Computed values

Calculations on vacancy-ordered double perovskite cesium hexabromostannate with r2SCAN+rVV10 shifted to the HSE06 gap yield an α at 589 nm (direct transitions only) of 0.00 per μm and a η_max of an ideal 0.5 μm thick solar cell (direct transitions only) of 6.3 %.

With r2SCAN+rVV10 shifted to the HSE06 gap, we obtain for cubic sodium selenoantimonate an α at 589 nm (direct transitions only) of 0.039 per μm and a η_max of an ideal 0.5 μm thick solar cell (direct transitions only) of 9.8 %.